First-principles data

r²SCAN shifted to the HSE06 gap predicts that Li2IrAgH6 in P-3m1 has a refractive index at long wavelengths of 1.98, an electronic permittivity of 3.93, a refractive index at 589 nm of 2.04, a birefringence at long wavelengths of 0.151, a birefringence at 589 nm of 0.169 and a Abbe number of 24.

r²SCAN+rVV10 predicts that amorphous Ge31Sb33Te36 (at.%) (remark: a learned potential made the glass; this method failed its lab check; its conductivities tend to be low) has a Allen-Feldman thermal conductivity (600 K) of 0.164 W/(m K).

GGA-PBEsol predicts that CsRbZn2Bi2 in P4mm has a density of states within about 0.2 eV of the Fermi level of 0.135 states/eV per atom, a shear modulus (Hill average) of 9.84 GPa, a Young's modulus (Hill average) of 24.78 GPa, an elastic constant C11 of 38.49 GPa, an elastic constant C12 of 10.19 GPa and an elastic constant C13 of 10.87 GPa.

r²SCAN with HSE06 band edges predicts that Mg vacancy in Mg2HfO4 in C2/m has a zero phonon line (electron capture at charge -1) of 3.52 eV, a relaxation energy (electron capture at charge -1) of 1.48 eV, a mean phonon energy (electron capture at charge -1) of 53 meV, a lower bound on the Huang Rhys factor (electron capture at charge -1) of 28.2, a classical barrier to nonradiative capture (electron capture at charge -1) of 0.70 eV and an emission peak if radiative (electron capture at charge -1) of 2.04 eV.

HSE predicts that Zr15VO32 in P1 has an electronic permittivity of 4.58, a refractive index of 2.14, a birefringence of 0.067, a reflectance below the gap of 0.132 and an electronic polarisability of 73.2 Å³ per formula unit.

r²SCAN+rVV10 gives LiPu2Cl6 in P2_1/c a formation energy of -2.41 eV/atom.

AM05 gives Zn2GeSiAs4 in P1 a computed band gap of 0.00 eV.

r²SCAN gives a film of Lu3Si5 on AlGaSb2(110) an interface energy of 0.666 J/m².

r²SCAN+rVV10 with HSE06 band edges gives a Se antisite on the Cd site (Se_Cd) in Mg2Cd3Se5 in I-4m2 (Wyckoff position 2a (0, 0, 0)) (remark: further charges may be stable) a zero phonon line (electron capture at charge +1) of 1.61 eV, a relaxation energy (electron capture at charge +1) of 0.62 eV, a mean phonon energy (electron capture at charge +1) of 23 meV, a classical barrier to nonradiative capture (electron capture at charge +1) of 0.40 eV, an emission peak if radiative (electron capture at charge +1) of 0.99 eV and an emission width at 300 K (electron capture at charge +1) of 0.43 eV.

r²SCAN gives NiPd2Pt2 in R-3m a resistivity times mean free path along worst axis of 19.8 ×10⁻¹⁶ Ω m² and a spin polarisation of current of 1 %.

r²SCAN+rVV10 predicts that Rb2Cd2InCl7 in I4/mmm has an energy above hull of 46 meV/atom, a cohesive energy of 2.99 eV/atom and a density of 3.61 g/cm³.

r²SCAN+rVV10 with HSE06 band edges predicts that a Te antisite on the Cd site (Te_Cd) in CdZnTe2 in I-42d has a zero phonon line (hole capture at charge -1) of 1.35 eV, a relaxation energy (hole capture at charge -1) of 0.72 eV, a mean phonon energy (hole capture at charge -1) of 9 meV, a lower bound on the Huang Rhys factor (hole capture at charge -1) of 76.1, a classical barrier to nonradiative capture (hole capture at charge -1) of 0.13 eV and an emission peak if radiative (hole capture at charge -1) of 0.62 eV.

r²SCAN+U predicts that CuCoCrO4 in P4_122 (remark: One compound that might be among its lowest competing phases, Cu5Co19O32 (structure by analogy, space group R3m, with 56 atoms in its primitive cell), went uncalculated, so the energy above the hull may be too low) has an energy above hull of 39 meV/atom.

r²SCAN predicts that TiNb4 in I4/m has a net magnetic moment of 0.00 μB/atom.

r²SCAN+rVV10 predicts that Cmcm ZrSi2(010) on Pbam PbZrO3(001) has a shortest distance across of 2.20 Å and an interface dipole of 1.36 eV.

r²SCAN gives Pu2Cl3F2 in C2/m an energy above hull of 40 meV/atom, a cohesive energy of 4.78 eV/atom, a density of 6.41 g/cm³ and a formation energy with spin-orbit coupling of -2.981 eV/atom.

r²SCAN gives a Tl gate on a-SiO2 (remark: a learned potential made the glass) an effective work function of 3.60 eV, a work function of the parted electrode of 3.44 eV and a unrelaxed work of separation of 0.140 J/m².

r²SCAN with HSE06 band edges gives interstitial N in La(CN2)Cl in P21/m (remark: further charges may be stable) a zero phonon line (electron capture at charge 0) of 2.70 eV.

r²SCAN gives Ca3LaIr8 in P3m1 an elastic constant (C11) of 309 GPa, an elastic constant (C12) of 144 GPa, an elastic constant (C13) of 113 GPa, an elastic constant (C33) of 300 GPa, an elastic constant (C44) of 56.8 GPa and an elastic constant (C14) of 0.0 GPa.

r²SCAN predicts that Zn5GaAl6 in C2/m has an interband ε2 (0.5 eV) of 70, an interband ε2 (0.75 eV) of 41, an interband ε2 (1 eV) of 47, an interband ε2 (1.25 eV) of 28, an interband ε2 (1.5 eV) of 23 and an interband ε2 (2 eV) of 37.

GGA-PBEsol gives MgNb2S6 in C2/m (lattice fixed to that of MgV2S6) a mean distance to the nearest neighbour of 2.276 Å and a mean distance from the Nb site to its 5 nearest neighbours of 2.350 Å.

GGA-PBEsol predicts that RhAsSe in P2_13 has a lowest optical phonon at the zone centre (negative if imaginary) of 123.0 cm⁻¹, a mean electronic relative permittivity of 21.13, a long-wavelength refractive index (mean over directions) of 4.596 and a birefringence (extraordinary less ordinary index) of 0.000.

r²SCAN gives La2Rh4Sb3 in Cmce a mean Bader basin volume (La) of 21.1 Å³, a mean Bader basin volume (Rh) of 19.8 Å³ and a mean Bader basin volume (Sb) of 21.4 Å³.

r²SCAN gives Na2TlInF6 in R3 a volume of 15.9 Å³/atom.

HSE gives a Si–vacancy defect pair (Si_La–Vac_La) in hexagonal lanthanum sesquioxide in P-3m1 (remark: the host may rearrange around Si_La–v_La(-4); Si_La–v_La(-4) may not be converged; Si_La–v_La can rearrange into a lower defect; shallow levels aren't counted) a lowest stable charge of -4 e.

r²SCAN predicts that FeCo3Ga2 in P4/mmm has a computed band gap of 0.00 eV.

r²SCAN predicts that Mn3Pd in P-4m2 has a density of 7.61 g/cm³, a cohesive energy of 3.71 eV/atom and a states at Fermi level of 0.584 per eV per atom.

r²SCAN gives HfTi2Rh in Immm a net magnetic moment of 0.00 μB/atom.

r²SCAN + SOC gives cubic caesium tin bromide (remark: The undoped crystal's own electrons and holes change the coefficient by 10 μV/K or more up to 10¹⁸ per cm³ at 600 K and up to 10¹⁸ at 900 K, and the second set's often at heavier doping and lower temperature too. Those values hang on the gap, and on giving electrons and holes the same relaxation time. r2SCAN usually makes a gap too narrow. HSE06 gives these bands a gap of 0.34 eV) a undoped Seebeck coefficient (300 K) of 116 μV/K, a undoped Seebeck coefficient (600 K) of 103 μV/K and a undoped Seebeck coefficient (900 K) of 81 μV/K.

r²SCAN + SOC predicts that Ba2FeSbO6 in Fm-3m has a magnetic anisotropy constant of -0.16 MJ/m³ and a magnetic anisotropy energy of -0.13 meV per magnetic atom.

r²SCAN gives Cs2KGaOS2 in P2_1/c a volume of 28.9 Å³/atom.

r²SCAN gives La3NiIr2Sn3 in P-62m an electrons per atom (filled shells, La 5d) of 2.3, a band centre from the Fermi level (filled shells, La 5d) of -2.60 eV, an electrons per atom (filled shells, La 4f) of 0.2, a band centre from the Fermi level (filled shells, La 4f) of -1.68 eV, an electrons per atom (filled shells, Ni 3d) of 8.9 and a band centre from the Fermi level (filled shells, Ni 3d) of -1.80 eV.